Simulation summary

compound; symmetry; functional; result
Sn6Co6Y; P6/mmm, no. 191; r²SCAN; absolute value of the spin moment μ_S at the Co site (SOC included) 1.41 μ_B
Ni3Pt; Imm2; r²SCAN; "absolute value of the spin moment μ_S at the Ni site (SOC included) 0.84 μ_B; absolute value of the spin moment μ_S at the Pt site (SOC included) 0.34 μ_B; total spin magnetization with SOC 2.63 μB per formula unit"
Bi4FeS7; C2/m; r²SCAN; absolute value of the spin moment μ_S at the Fe site (SOC included) 3.38 μ_B
UCaTlBr6; P-31c, no. 163; r²SCAN+U; "absolute value of the spin moment μ_S at the U site (SOC included) 2.68 μ_B; total spin magnetization with SOC 2.90 μB per formula unit"
OsU2C2; I4/mmm, no. 139; r²SCAN; absolute value of the spin moment μ_S at the U site (SOC included) 0.78 μ_B
EuHI; P4/nmm, no. 129; r²SCAN+rVV10; "absolute value of the spin moment μ_S at the Eu site (SOC included) 6.68 μ_B; total spin magnetization with SOC 6.98 μB per formula unit"
Re2NiEu4O12; R3m, no. 160; r²SCAN+U; "absolute value of the spin moment μ_S at the Eu site (SOC included) 6.55 μ_B; absolute value of the spin moment μ_S at the Ni site (SOC included) 1.65 μ_B; total spin magnetization with SOC 29.81 μB per formula unit"
Zn2FeIrO6; P21/c; r²SCAN+U; "absolute value of the spin moment μ_S at the Fe site (SOC included) 3.89 μ_B; absolute value of the spin moment μ_S at the Ir site (SOC included) 0.63 μ_B; total spin magnetization with SOC 3.20 μB per formula unit"
AmScCsSe5; Cmcm, no. 63; r²SCAN+rVV10; absolute value of the spin moment μ_S at the Am site (SOC included) 5.54 μ_B
WV2Nb; P4/mmm, no. 123; r²SCAN; absolute value of the spin moment μ_S at the V site (SOC included) 0.47 μ_B
PuYAs2; R-3m, no. 166; r²SCAN; absolute value of the spin moment μ_S at the Pu site (SOC included) 4.58 μ_B
NiNa4PoO6; P-1, no. 2; r²SCAN+U; "absolute value of the spin moment μ_S at the Ni site (SOC included) 1.70 μ_B; total spin magnetization with SOC 2.00 μB per formula unit"
Pu4PaO10; I4/m, no. 87; r²SCAN; "absolute value of the spin moment μ_S at the Pu site (SOC included) 3.67 μ_B; total spin magnetization with SOC 16.37 μB per formula unit"
AgSnCl6; C2/m; r²SCAN+rVV10; absolute value of the spin moment μ_S at the Ag site (SOC included) 0.36 μ_B
NpNi2Na2Se4; P-1, no. 2; r²SCAN; "absolute value of the spin moment μ_S at the Ni site (SOC included) 0.88 μ_B; absolute value of the spin moment μ_S at the Np site (SOC included) 3.01 μ_B"
UAg3Cl8; C222, no. 21; r²SCAN+U; absolute value of the spin moment μ_S at the U site (SOC included) 1.02 μ_B
IrEu3O7; Cmcm, no. 63; r²SCAN; "absolute value of the spin moment μ_S at the Eu site (SOC included) 5.98 μ_B; absolute value of the spin moment μ_S at the Ir site (SOC included) 0.82 μ_B; absolute value of the spin moment μ_S at the O site (SOC included) 0.18 μ_B; total spin magnetization with SOC 16.10 μB per formula unit"
Pd3IrNi4; I4/mmm, no. 139; r²SCAN; "absolute value of the spin moment μ_S at the Ni site (SOC included) 0.97 μ_B; absolute value of the spin moment μ_S at the Ir site (SOC included) 0.92 μ_B; absolute value of the spin moment μ_S at the Pd site (SOC included) 0.35 μ_B; total spin magnetization with SOC 5.53 μB per formula unit"
Na2UTiS4; P2/m; r²SCAN; "absolute value of the spin moment μ_S at the U site (SOC included) 2.02 μ_B; absolute value of the spin moment μ_S at the Ti site (SOC included) 1.20 μ_B"
Pt6FeTi; P4/mmm, no. 123; r²SCAN; absolute value of the spin moment μ_S at the Fe site (SOC included) 3.62 μ_B
CrBiSr2O6; C2/m, no. 12; r²SCAN+U; "absolute value of the spin moment μ_S at the Cr site (SOC included) 2.43 μ_B; total spin magnetization with SOC 3.00 μB per formula unit"
PuRbCs2Cl6; P2_1/c, no. 14; r²SCAN+rVV10; "absolute value of the spin moment μ_S at the Pu site (SOC included) 4.54 μ_B; total spin magnetization with SOC 4.85 μB per formula unit"
pyrochlore Ir2Ca2O7; -; r²SCAN; "absolute value of the spin moment μ_S at the Ir site (SOC included) 0.00 μ_B; total spin magnetization with SOC 0.00 μB per formula unit"
Pt4PdNi5; P4/mmm, no. 123; r²SCAN; "absolute value of the spin moment μ_S at the Ni site (SOC included) 0.93 μ_B; absolute value of the spin moment μ_S at the Pd site (SOC included) 0.35 μ_B; absolute value of the spin moment μ_S at the Pt site (SOC included) 0.38 μ_B; total spin magnetization with SOC 6.08 μB per formula unit"
FeCoSn4; I422; r²SCAN; "absolute value of the spin moment μ_S at the Fe site (SOC included) 2.53 μ_B; absolute value of the spin moment μ_S at the Co site (SOC included) 1.33 μ_B"
CuFeTa4; P4/mcc, no. 124; r²SCAN; absolute value of the spin moment μ_S at the Fe site (SOC included) 1.55 μ_B
Na4ReO5; P-1; r²SCAN; "absolute value of the spin moment μ_S at the Re site (SOC included) 0.40 μ_B; total spin magnetization with SOC 0.96 μB per formula unit"
Pb3HgGd2; Cmmm, no. 65; r²SCAN; absolute value of the spin moment μ_S at the Gd site (SOC included) 7.21 μ_B
IrLi3Na2O6; C2/m, no. 12; r²SCAN; "absolute value of the spin moment μ_S at the Ir site (SOC included) 0.73 μ_B; total spin magnetization with SOC 1.86 μB per formula unit"
MnAgTl2Br6; R-3, no. 148; r²SCAN+U+rVV10; "absolute value of the spin moment μ_S at the Ag site (SOC included) 0.18 μ_B; absolute value of the spin moment μ_S at the Mn site (SOC included) 4.27 μ_B; total spin magnetization with SOC 4.01 μB per formula unit"
Fe3U2Si5; Ibam, no. 72; r²SCAN; absolute value of the spin moment μ_S at the U site (SOC included) 1.89 μ_B
TlCs2F6; Fm-3m, no. 225; r²SCAN; "absolute value of the spin moment μ_S at the F site (SOC included) 0.15 μ_B; total spin magnetization with SOC 0.99 μB per formula unit"